DFT results

orthorhombic NiCu6Au5 (space group Cmmm, No. 65) was studied in r²SCAN, where its energy above hull equals 22 meV/atom, its cohesive energy equals 3.79 eV/atom, its states at Fermi level equals 0.27 per eV per atom, its unenhanced Sommerfeld coefficient equals 7.6 mJ/(mol K²), its density equals 14.14 g/cm³ and its formation energy with spin-orbit coupling equals -0.042 eV/atom. HoFe6Ga6 (space group Immm) was studied in r²SCAN, where its energy above hull equals 0.0 meV/atom, its states at Fermi level equals 0.40 per eV per atom, its unenhanced Sommerfeld coefficient equals 12.2 mJ/(mol K²), its density equals 8.30 g/cm³ and its net moment without 4f moments equals 13.07 μB per formula unit. Mg3InGa (space group P21/m) was studied in r²SCAN, where its energy above hull equals 65 meV/atom, its cohesive energy equals 2.16 eV/atom, its states at Fermi level equals 0.32 per eV per atom, its unenhanced Sommerfeld coefficient equals 3.75 mJ/(mol K²) and its density equals 4.05 g/cm³. Within r²SCAN, hexagonal Ce7Rh3 (space group P6_3mc, No. 186) is found to have an energy above hull of 0.0 meV/atom, a cohesive energy of 4.90 eV/atom, a states at Fermi level of 1.74 per eV per atom, an unenhanced Sommerfeld coefficient of 41.0 mJ/(mol K²) and a density of 7.95 g/cm³. Measurements on it find a Sommerfeld coefficient of 1120 mJ/(mol K²) (Th7Fe3 type, high-temperature value, above magnetic transition). Within r²SCAN, La4RhPt (space group C2/c) is found to have an energy above hull of 52 meV/atom, a cohesive energy of 5.19 eV/atom, a states at Fermi level of 1.01 per eV per atom, an unenhanced Sommerfeld coefficient of 14.28 mJ/(mol K²), a density of 7.45 g/cm³ and a formation energy with spin-orbit coupling of -0.707 eV/atom. Within r²SCAN+rVV10, hexagonal Rb3AuPo (space group P6_3/m, No. 176) is found to have an energy above hull of 16 meV/atom, a cohesive energy of 2.48 eV/atom, a states at Fermi level of 0.24 per eV per atom, an unenhanced Sommerfeld coefficient of 2.80 mJ/(mol K²), a density of 5.11 g/cm³ and a formation energy with spin-orbit coupling of -0.684 eV/atom. Within r²SCAN, orthorhombic Ca2PtGe (space group Amm2, No. 38) is found to have an energy above hull of 70 meV/atom, a cohesive energy of 4.29 eV/atom, a states at Fermi level of 0.54 per eV per atom, an unenhanced Sommerfeld coefficient of 5.08 mJ/(mol K²), a density of 5.80 g/cm³ and a formation energy with spin-orbit coupling of -0.841 eV/atom. orthorhombic LaPdAl2 (space group Cmcm, No. 63) was studied in r²SCAN, where its energy above hull equals 5 meV/atom, its cohesive energy equals 4.58 eV/atom, its states at Fermi level equals 0.47 per eV per atom, its unenhanced Sommerfeld coefficient equals 4.44 mJ/(mol K²) and its density equals 5.78 g/cm³. Within r²SCAN, orthorhombic CaSn5 (space group Cmmm, No. 65) is found to have an energy above hull of 127 meV/atom, a cohesive energy of 3.21 eV/atom, a states at Fermi level of 0.46 per eV per atom, an unenhanced Sommerfeld coefficient of 6.54 mJ/(mol K²), a density of 6.29 g/cm³ and a formation energy with spin-orbit coupling of -0.147 eV/atom. filled skutterudite BaPt4Ge12 was studied in r²SCAN, where its energy above hull equals 11 meV/atom, its cohesive energy equals 4.56 eV/atom, its states at Fermi level equals 0.51 per eV per atom, its unenhanced Sommerfeld coefficient equals 20.4 mJ/(mol K²), its density equals 8.97 g/cm³ and its formation energy with spin-orbit coupling equals -0.362 eV/atom. Experiment gives BaPt4Ge12 (Im-3) a Sommerfeld coefficient of 42 mJ/(mol K²) (filled skutterudite, specific heat). Within r²SCAN+rVV10, orthorhombic Ca2Cu (space group Pnma, No. 62) is found to have an energy above hull of 0.0 meV/atom, a cohesive energy of 2.92 eV/atom, a states at Fermi level of 0.70 per eV per atom, an unenhanced Sommerfeld coefficient of 4.98 mJ/(mol K²) and a density of 2.64 g/cm³. Within r²SCAN+rVV10, tetragonal Ba2CuAu3Bi4 (space group P-4m2, No. 115) is found to have an energy above hull of 54 meV/atom, a cohesive energy of 3.53 eV/atom, a states at Fermi level of 0.34 per eV per atom, an unenhanced Sommerfeld coefficient of 8.0 mJ/(mol K²), a density of 10.53 g/cm³ and a formation energy with spin-orbit coupling of -0.483 eV/atom. Within r²SCAN, orthorhombic YZrFe6B4 (space group Pmmm, No. 47) is found to have an energy above hull of 170 meV/atom, a cohesive energy of 5.47 eV/atom, a states at Fermi level of 0.49 per eV per atom, an unenhanced Sommerfeld coefficient of 13.8 mJ/(mol K²) and a density of 6.98 g/cm³. rhombohedral Sc4AgZn3 (space group R-3m, No. 166) was studied in r²SCAN, where its energy above hull equals 5 meV/atom, its cohesive energy equals 3.29 eV/atom, its states at Fermi level equals 0.71 per eV per atom, its unenhanced Sommerfeld coefficient equals 13.44 mJ/(mol K²) and its density equals 5.33 g/cm³. rhombohedral Cs4K3BaCl8 (space group R-3m, No. 166) was studied in r²SCAN+rVV10, where its energy above hull equals 68 meV/atom, its cohesive energy equals 3.41 eV/atom, its states at Fermi level equals 0.33 per eV per atom, its unenhanced Sommerfeld coefficient equals 12.3 mJ/(mol K²) and its density equals 3.10 g/cm³. Ni8Zn2In (space group C2/m) was studied in r²SCAN, where its energy above hull equals 60 meV/atom, its cohesive energy equals 3.94 eV/atom, its states at Fermi level equals 0.76 per eV per atom, its unenhanced Sommerfeld coefficient equals 19.7 mJ/(mol K²) and its density equals 9.26 g/cm³. La2Mg4PdCu (space group Amm2) was studied in r²SCAN, where its energy above hull equals 0.0 meV/atom, its cohesive energy equals 3.19 eV/atom, its states at Fermi level equals 0.48 per eV per atom, its unenhanced Sommerfeld coefficient equals 9.12 mJ/(mol K²) and its density equals 4.79 g/cm³. ScPt2Ge (space group Cmcm) was studied in r²SCAN, where its energy above hull equals 0.0 meV/atom, its cohesive energy equals 5.86 eV/atom, its states at Fermi level equals 0.28 per eV per atom, its unenhanced Sommerfeld coefficient equals 2.60 mJ/(mol K²), its density equals 12.67 g/cm³ and its formation energy with spin-orbit coupling equals -1.016 eV/atom. Ba2YF8 (space group C2/m) was studied in r²SCAN, where its energy above hull equals 94 meV/atom, its cohesive energy equals 5.24 eV/atom, its states at Fermi level equals 0.73 per eV per atom, its unenhanced Sommerfeld coefficient equals 18.8 mJ/(mol K²) and its density equals 5.14 g/cm³. Within r²SCAN, monoclinic LaMnGe2 (space group P2_1/m, No. 11) is found to have an energy above hull of 66 meV/atom, a cohesive energy of 4.36 eV/atom, a states at Fermi level of 0.53 per eV per atom, an unenhanced Sommerfeld coefficient of 5.00 mJ/(mol K²) and a density of 6.57 g/cm³. La5ZnSe4 (space group I4/mmm) was studied in r²SCAN+rVV10, where its energy above hull equals 37 meV/atom, its cohesive energy equals 5.21 eV/atom, its states at Fermi level equals 0.61 per eV per atom, its unenhanced Sommerfeld coefficient equals 14.5 mJ/(mol K²) and its density equals 6.27 g/cm³. Ti8CuBi2 (space group C2/m) was studied in r²SCAN, where its energy above hull equals 62 meV/atom, its cohesive energy equals 4.28 eV/atom, its states at Fermi level equals 0.69 per eV per atom, its unenhanced Sommerfeld coefficient equals 17.9 mJ/(mol K²), its density equals 7.26 g/cm³ and its formation energy with spin-orbit coupling equals -0.083 eV/atom. Within r²SCAN, tetragonal CaTcIrSi2 (space group I-4m2, No. 119) is found to have an energy above hull of 0.0 meV/atom, a cohesive energy of 5.76 eV/atom, a states at Fermi level of 0.30 per eV per atom, an unenhanced Sommerfeld coefficient of 3.60 mJ/(mol K²), a density of 7.49 g/cm³ and a formation energy with spin-orbit coupling of -0.789 eV/atom. Within r²SCAN, monoclinic NbNi3Si2 (space group C2/m, No. 12) is found to have an energy above hull of 86 meV/atom, a cohesive energy of 5.51 eV/atom, a states at Fermi level of 0.66 per eV per atom, an unenhanced Sommerfeld coefficient of 9.36 mJ/(mol K²) and a density of 7.26 g/cm³. Pt7Sb (space group Fm-3m) was studied in r²SCAN, where its energy above hull equals 34 meV/atom, its cohesive energy equals 5.39 eV/atom, its states at Fermi level equals 1.17 per eV per atom, its unenhanced Sommerfeld coefficient equals 22.00 mJ/(mol K²), its density equals 19.4 g/cm³ and its formation energy with spin-orbit coupling equals -0.076 eV/atom. Within r²SCAN, hexagonal GdPtSn (space group P-62m, No. 189) is found to have an energy above hull of 0.0 meV/atom, a cohesive energy of 5.46 eV/atom, a states at Fermi level of 0.29 per eV per atom, an unenhanced Sommerfeld coefficient of 2.01 mJ/(mol K²), a density of 11.84 g/cm³ and a formation energy with spin-orbit coupling of -1.122 eV/atom. Within r²SCAN+rVV10, trigonal BiPd2Te3 (space group P-3m1, No. 164) is found to have an energy above hull of 22 meV/atom, a cohesive energy of 3.49 eV/atom, a states at Fermi level of 0.51 per eV per atom, an unenhanced Sommerfeld coefficient of 7.20 mJ/(mol K²), a density of 8.87 g/cm³ and a formation energy with spin-orbit coupling of -0.324 eV/atom. Sc3RhCu2 (space group P-3m1) was studied in r²SCAN, where its energy above hull equals 6 meV/atom, its cohesive energy equals 4.75 eV/atom, its states at Fermi level equals 0.62 per eV per atom, its unenhanced Sommerfeld coefficient equals 8.82 mJ/(mol K²) and its density equals 6.00 g/cm³. tetragonal Ba2Zn3In4Ge (space group P-4m2, No. 115) was studied in r²SCAN, where its energy above hull equals 54 meV/atom, its cohesive energy equals 2.60 eV/atom, its states at Fermi level equals 0.33 per eV per atom, its unenhanced Sommerfeld coefficient equals 7.8 mJ/(mol K²) and its density equals 6.46 g/cm³. Within r²SCAN, cubic Zr6Rh7Ga16 (space group Fm-3m, No. 225) is found to have an energy above hull of 40 meV/atom, a cohesive energy of 4.77 eV/atom, a states at Fermi level of 0.56 per eV per atom, an unenhanced Sommerfeld coefficient of 38.3 mJ/(mol K²) and a density of 8.50 g/cm³. Cu9S5 (space group R-3m) was studied in r²SCAN, where its energy above hull equals 70 meV/atom, its cohesive energy equals 3.73 eV/atom, its states at Fermi level equals 0.33 per eV per atom, its unenhanced Sommerfeld coefficient equals 10.9 mJ/(mol K²) and its density equals 5.90 g/cm³. When Cu9S5 (digenite, Fm-3m) is measured, the density is 5.715 g/cm³ (X-ray cell). TiTa3Se6 (space group P6322) was studied in r²SCAN, where its energy above hull equals 0.0 meV/atom, its cohesive energy equals 5.43 eV/atom, its states at Fermi level equals 0.15 per eV per atom, its unenhanced Sommerfeld coefficient equals 3.6 mJ/(mol K²), its density equals 8.60 g/cm³ and its formation energy with spin-orbit coupling equals -1.054 eV/atom.